{"formula": "LaScPd2", "sg": "P4/mmm", "xc": "PBEsol", "unit cell volume [Å³]": 81.02, "number of atoms in the cell": 4}
{"formula": "Br1 Cs1 F1", "sg": "I4/mmm", "xc": "HSE06", "unit cell volume [Å³]": 379.6, "number of formula units Z": 4, "volume per atom [Å³]": 31.64}
{"formula": "C16H11Cl2NOS", "sg": "P-1", "xc": "r²SCAN+rVV10", "unit cell volume (64 atoms) [Å³]": 698.2}
{"formula": "Sc2CoIn", "sg": "Fm-3m", "xc": "r2SCAN", "unit cell volume (Z = 4) [Å³]": 310.7, "volume per atom [Å³]": 19.42}
{"formula": "Yb", "sg": "Fm3̄m", "xc": "r²SCAN+rVV10", "unit cell volume (4 atoms) [Å³]": 136.0}
{"formula": "I6 Rb2 Te1", "sg": "Fm3̄m", "xc": "SevenNet-l3i5 (machine-learned potential)", "unit cell volume (Z = 4) [Å³]": 1695, "volume per atom [Å³]": 47.07}
{"formula": "Mn1 Sb1", "sg": "P6₃/mmc", "xc": "PBEsol", "unit cell volume (4 atoms) [Å³]": 76.38}
{"formula": "C7 Y3 Zr5", "sg": "Pmmm", "xc": "r2SCAN", "unit cell volume [Å³]": 226.2, "number of atoms in the cell": 15}
{"formula": "Co4 Mn1 Y1", "sg": "P6₃mc", "xc": "r2SCAN", "unit cell volume (Z = 2) [Å³]": 167.5, "volume per atom [Å³]": 13.96}
{"formula": "Hf3 O8 Sn1", "sg": "I4̄2m", "xc": "MACE-MPA-0 (machine-learned potential)", "unit cell volume [Å³]": 274.6, "number of atoms in the cell": 24}
{"formula": "Ca2 Cu2 I1", "sg": "P6̄m2", "xc": "r2SCAN", "unit cell volume [Å³]": 128.9, "number of atoms in the cell": 5, "volume per atom [Å³]": 25.79}
{"formula": "PbFCl-type ZrOS", "xc": "PBEsol", "unit cell volume [Å³]": 80.54, "number of formula units Z": 2}
{"formula": "Ni3 Pt1", "sg": "Pmmm", "xc": "LDA", "unit cell volume [Å³]": 45.59, "number of atoms in the cell": 4}
{"formula": "β-quartz SiO₂", "xc": "BKS (force field)", "unit cell volume (Z = 3) [Å³]": 124.3}
{"formula": "Li1 S8 Sn4", "sg": "P3̄m1", "xc": "r2SCAN", "unit cell volume [Å³]": 306.2, "number of atoms in the cell": 13}
{"formula": "Mo1 Te4 W1", "sg": "Pmn2₁", "xc": "PBE+D3(BJ)", "unit cell volume [Å³]": 294.7, "number of atoms in the cell": 12}
{"formula": "Al1 In3 O1", "sg": "Pm3̄m", "xc": "r2SCAN", "unit cell volume [Å³]": 106.1, "number of formula units Z": 1}
{"formula": "O6 Sc3 Y1", "sg": "R3̄", "xc": "PBEsol", "unit cell volume (hexagonal axes) [Å³]": 752.8, "number of atoms in the cell": 60}
{"formula": "Ge1 Hg1 O6 Te1", "sg": "P312", "xc": "r²SCAN+rVV10", "unit cell volume [Å³]": 110.1, "number of atoms in the cell": 9}
{"formula": "Ag24 I1 Pd11", "sg": "Cm", "xc": "r2SCAN", "unit cell volume [Å³]": 1210, "number of formula units Z": 2}
{"formula": "Ga1 Li1 Ni1 Zn1", "sg": "F4̄3m", "xc": "r2SCAN", "unit cell volume [Å³]": 196.6, "number of formula units Z": 4}
{"formula": "SrPdGe3", "sg": "I4mm", "xc": "HSE06", "unit cell volume [Å³]": 206.3, "number of atoms in the cell": 10}
{"formula": "chalcopyrite CuAlS₂", "xc": "N12", "unit cell volume [Å³]": 286.7, "number of atoms in the cell": 16, "volume per atom [Å³]": 17.92}
{"formula": "Co2 Cu2 Ga1 Sb1", "sg": "P6̄m2", "xc": "MACE-MPA-0 (machine-learned potential)", "unit cell volume [Å³]": 80.32, "number of atoms in the cell": 6, "volume per atom [Å³]": 13.39}